Computed values

Se27Zn26Zr [F-43m, No. 216] was studied in r2SCAN+rVV10 (remark: the magnetic order is undecided), where its magnetic moment equals 1.90 μB per formula unit.
Within r2SCAN+rVV10, F6Pb2Sn [Pcc2, No. 27] is found to have a total magnetic moment of 0.00 μB per formula unit.
Within r2SCAN0, Ba3KMg8O32P8 [P-1, No. 2] (remark: the magnetic order is undecided) is found to have a magnetic moment of 1.00 μB/formula unit.
Within r2SCAN+rVV10, rocksalt AsSn is found to have a net moment per formula unit of 0.00 μB.
Ca3Sc [I-43m, No. 217] was studied in r2SCAN meta-GGA, where its magnetic moment equals 0.7 μB/formula unit.
Cu2P2U [P-3m1, No. 164] was studied in PBEsol+D3(BJ)-ATM (remark: other calculations of this phase find no net moment), where its magnetic moment equals 2.0 μB per formula unit.
Within r2SCAN meta-GGA, BBe4Os [R3m, No. 160] is found to have a total magnetic moment of 0.00 μB per formula unit.
Within TPSSh, FeKLu2O6 [R-3, No. 148] (remark: another spin order may be lower) is found to have a magnetic moment per formula unit of 3.0 μB.
Li2S3Zr [C2/m, No. 12] was studied in r2SCAN meta-GGA, where its total magnetic moment per formula unit equals 0.00 μB.
cubic Laves phase Co2Sc was studied in BLYP, where its total spin moment equals 1.72 μB/formula unit.
Co2Fe5Ni [P4/mmm, No. 123] was studied in SOGGA11, where its net magnetic moment equals 16.79 μB per formula unit.
Within r2SCAN meta-GGA, AgHgO4V [Imma, No. 74] is found to have a total magnetic moment of 0.00 μB per formula unit.
LiMg4O16P4Sc [P-1, No. 2] was studied in r2SCAN meta-GGA, where its M_tot equals 0.00 μB per formula unit.
PSeY2 [R-3m, No. 166] was studied in r2SCAN meta-GGA, where its net magnetic moment equals 0.00 μB/formula unit.
Within HISS, CaO4VZn [Imma, No. 74] (remark: another spin order may be lower) is found to have a magnetic moment of 1.00 μB per formula unit.
Within r2SCAN+U, Rb3Fe2O5 [Cm] (remark: the magnetic order is undecided) is found to have a magnetic moment of 0.00 μB per formula unit.
Within PBE+U, AsNi2O10P2 [P2_1/m, No. 11] is found to have a total spin moment of 0.00 μB per formula unit.
Within r2SCANh, S4SiSr2 [P2_1/m, No. 11] is found to have a total spin moment of 0.00 μB per formula unit.
Within r2SCAN meta-GGA, ScCoGe [P-62m] (remark: the magnetic order is undecided) is found to have a magnetic moment of 0.37 μB per formula unit.
L21 Au2InU was studied in r2SCAN meta-GGA, where its total spin moment per formula unit equals 0.00 μB.
Within MS0, Au5Fe2Si [Pbam, No. 55] (remark: not the ground state) is found to have a total magnetic moment of 6.07 μB/formula unit.
Within GGA-PBE, Mn7Pt15Zn6 [P-3m1, No. 164] (remark: another spin order may be lower) is found to have a magnetic moment of 28.03 μB/formula unit.
Within r2SCAN+U, CsCuVF6 [C2/c] is found to have a magnetic moment of 0.00 μB per formula unit.
Within r2SCAN meta-GGA, B4Ca2Ir3Rh3 [P2/m, No. 10] is found to have a total magnetic moment of 0.00 μB/formula unit.